compound; space group; system; lab value; method; remark; result
MgHfIn; P63/mmc; -; -; r2SCAN meta-GGA; -; "formation energy relative to the convex hull 20 meV atom⁻¹; atomization energy per atom 3.65 eV per atom; N(E_F) 0.30 per eV per atom; bare electronic specific heat coefficient γ 2.16 mJ/(mol K²); ρ 8.35 g/cm^3; formation energy per atom including spin-orbit coupling -0.166 eV per atom"
MgTe; Fm-3m; element: Te; MgTe (hexagonal, P63mc): standard entropy = 74.5 J/(mol K) (298 K); PBEsol, harmonic; -; "ω_upper/ω_lower for the first phonon band gap (PBEsol, 1 if none) 1.3; phonon zero-point energy (ZPE) with the PBEsol functional 24.2 meV atom⁻¹; harmonic lattice entropy at 298 K from PBEsol phonons 80.4 J/(mol K); Te-projected mean phonon frequency from PBEsol 85 cm^-1; tellurium mean force constant ⟨F⟩ calculated with PBEsol 65 N/m; 1D u_rms (Te, 0 K, PBEsol) 0.0423 Å"
hexagonal dinickel germanide (Ni2Ge); P6₃/mmc; -; -; PBEsol+DMFT; -; Sommerfeld coefficient 5.628 mJ/(mol K²)
melt-quenched amorphous HfO₂-Ta₂O₅ (molar ratio 76.5:23.5); -; -; -; r2SCAN+rVV10; a learned potential made the glass; "vibrational entropy at 300 K 2.43 k_B per atom; zero point energy E_ZP 69.7 meV atom⁻¹"
orthorhombic Ag₅BiPd₆; Immm; -; -; r2SCAN meta-GGA; -; "formation energy relative to the convex hull 7 meV atom⁻¹; atomization energy per atom 3.57 eV per atom; N(E_F) 0.28 per eV per atom; bare electronic specific heat coefficient γ 8.0 mJ/(mol K²); ρ 11.52 g/cm^3; formation energy per atom including spin-orbit coupling -0.113 eV per atom"
cubic PdPtRhSn; F4̄3m; -; -; r2SCAN meta-GGA; -; "formation energy relative to the convex hull 91 meV atom⁻¹; atomization energy per atom 4.94 eV per atom; N(E_F) 0.36 per eV per atom; bare electronic specific heat coefficient γ 3.40 mJ/(mol K²); ρ 13.67 g/cm^3; formation energy per atom including spin-orbit coupling -0.300 eV per atom"
tetragonal Ga₂RhZr₂; P4/mbm; -; -; r2SCAN meta-GGA; -; "formation energy relative to the convex hull 39 meV atom⁻¹; atomization energy per atom 5.29 eV per atom; N(E_F) 0.51 per eV per atom; bare electronic specific heat coefficient γ 5.95 mJ/(mol K²); ρ 8.01 g/cm^3"
tetragonal BaLaO₆Ti₂; P4/mmm; P = 20 GPa; -; PBEsol+DMFT; -; Sommerfeld coefficient 9.45 mJ/(mol K²)